DFT results

According to r2SCAN+rVV10, Sn(100) (I4₁/amd) on a CaMg₂As₂(0001) (P3̄m1) substrate, fit 3 (remark: this method failed a lab check: work of separation) has a work of separation of 0.715 J/m2. At the r2SCAN+rVV10 level, TmAu(111) (Pm3̄m) on a BaAgSb(0001) (P6₃/mmc) substrate (remark: this method failed a lab check: work of separation) shows a work of separation of 1.13 J/m2.